Calculated properties

Task: estimate the r2SCAN result for SrMg3TiN4 (Cm, no. 8).
Answer: electron mass (along b) 1.0 m_e, electron mass (at 20° from [101]) 2.4 m_e and electron mass (at 6° from [10−1]) 2.8 m_e

Task: estimate the r2SCAN result for Rh4GeTe3 (Cmcm, no. 63).
Answer: shear modulus 37 GPa and Young's modulus 102 GPa

Q: What does r2SCAN with HSE06 band edges give for Ba incorporated on the Rb sublattice (Ba_Rb) in β-RbSmMo2O8 (in the growth that favours it most) (remark: further charges may be stable)?
A: The formation energy with Fermi level at valence band top (charge +1) is -3.52 eV and the formation energy with Fermi level at valence band top (charge 0) is 0.42 eV.

Q: What does r2SCAN give for Ba6In2O (P21/c)?
A: The electrons outside the atoms per formula unit is 0.37.

Task: estimate the r2SCAN+rVV10 result for In5S4 (Pa-3).
Answer: energy above hull 94 meV/atom, cohesive energy 3.37 eV/atom and density 4.85 g/cm³

Q: What does r2SCAN+SOC give for ScNb4Mn5 (P4/mmm, no. 123)?
A: The magnetic anisotropy energy is -0.26 meV per magnetic atom and the spin magnetisation is 0.39 T.

Q: What does r2SCAN+rVV10 give for the B1 ThSe (100)/zircon-type HfSiO4 (110) interface (remark: this method failed a lab check: work of separation)?
A: The work of separation is 1.14 J/m².

Q: What does r2SCAN with HSE06 band edges give for Co on Cu's site in delafossite LaCuO2 (R-3m) (in the growth that favours it most)?
A: The formation energy with Fermi level in mid gap is 1.29 eV.

Q: What does r2SCAN give for V5Sb4 (I4/m)?
A: The nearest neighbours (V–Sb) is 2.69 Å and the nearest neighbours (V–V) is 2.85 Å.

Q: What does r2SCAN+rVV10 give for AlTe (R-3m)?
A: The mean Bader charge (Te) is -1.34 e.

Task: estimate the r2SCAN with HSE06 band edges result for antisite Te on the Se sublattice (Te_Se) in Cu2Al2TeSe3 (C2, no. 5) (site 4c at 0.25 0.26 0.75, in the growth that favours it most).
Answer: formation energy with Fermi level in mid gap 0.07 eV

Task: estimate the r2SCAN+U result for SrNi2O4 (P21/m).
Answer: volume 12.0 Å³ per atom